{"compound": "K2LiCrF6", "space_group": "#225", "method": "PBEsol, harmonic", "vibrational contribution to the entropy at T = 298 K from DFT-PBEsol [J/(mol K)]": 259, "min ωph(q) over cell-doubling q (PBEsol, < 0 if imaginary) [1/cm]": 74, "GGA-PBEsol frequency of the top Gamma-point phonon excluding the LO shift [1/cm]": 538, "mean vibrational frequency calculated with the PBEsol functional [1/cm]": 253, "zero-point vibrational energy calculated with PBEsol [meV per atom]": 47.0, "ratio of upper to lower edge frequency of the lowest phonon band gap (PBEsol, 1 if no gap)": 1.08}
{"compound": "PrAuSb2", "space_group": "#129", "method": "PBEsol, harmonic", "vibrational contribution to the entropy at T = 298 K from DFT-PBEsol [J/(mol K)]": 186.4, "min ωph(q) over cell-doubling q (PBEsol, < 0 if imaginary) [1/cm]": 26, "GGA-PBEsol frequency of the top Gamma-point phonon excluding the LO shift [1/cm]": 158, "mean vibrational frequency calculated with the PBEsol functional [1/cm]": 96, "zero-point vibrational energy calculated with PBEsol [meV per atom]": 17.9, "ratio of upper to lower edge frequency of the lowest phonon band gap (PBEsol, 1 if no gap)": 1}
{"compound": "LiUO3", "space_group": "#161", "method": "PBEsol, harmonic", "vibrational contribution to the entropy at T = 298 K from DFT-PBEsol [J/(mol K)]": 112.5, "min ωph(q) over cell-doubling q (PBEsol, < 0 if imaginary) [1/cm]": 63, "GGA-PBEsol frequency of the top Gamma-point phonon excluding the LO shift [1/cm]": 729, "mean vibrational frequency calculated with the PBEsol functional [1/cm]": 304, "zero-point vibrational energy calculated with PBEsol [meV per atom]": 56.6, "maximum lattice vibrational frequency at the PBEsol level [1/cm]": 729}
{"compound": "K2LiVF6", "space_group": "Fm-3m", "method": "PBEsol, harmonic", "vibrational contribution to the entropy at T = 298 K from DFT-PBEsol [J/(mol K)]": 271, "min ωph(q) over cell-doubling q (PBEsol, < 0 if imaginary) [1/cm]": 73, "GGA-PBEsol frequency of the top Gamma-point phonon excluding the LO shift [1/cm]": 536, "mean vibrational frequency calculated with the PBEsol functional [1/cm]": 237, "zero-point vibrational energy calculated with PBEsol [meV per atom]": 44.0, "ratio of upper to lower edge frequency of the lowest phonon band gap (PBEsol, 1 if no gap)": 1.08}
{"compound": "KAgBi2S4", "space_group": "#36", "method": "PBEsol, harmonic", "vibrational contribution to the entropy at T = 298 K from DFT-PBEsol [J/(mol K)]": 328.0, "min ωph(q) over cell-doubling q (PBEsol, < 0 if imaginary) [1/cm]": 15, "GGA-PBEsol frequency of the top Gamma-point phonon excluding the LO shift [1/cm]": 272, "mean vibrational frequency calculated with the PBEsol functional [1/cm]": 137, "zero-point vibrational energy calculated with PBEsol [meV per atom]": 25.4, "ratio of upper to lower edge frequency of the lowest phonon band gap (PBEsol, 1 if no gap)": 1}
{"compound": "BaCuSb", "space_group": "#194", "method": "PBEsol, harmonic", "vibrational contribution to the entropy at T = 298 K from DFT-PBEsol [J/(mol K)]": 133.2, "min ωph(q) over cell-doubling q (PBEsol, < 0 if imaginary) [1/cm]": 37, "GGA-PBEsol frequency of the top Gamma-point phonon excluding the LO shift [1/cm]": 173, "mean vibrational frequency calculated with the PBEsol functional [1/cm]": 104, "zero-point vibrational energy calculated with PBEsol [meV per atom]": 19.3, "ratio of upper to lower edge frequency of the lowest phonon band gap (PBEsol, 1 if no gap)": 1}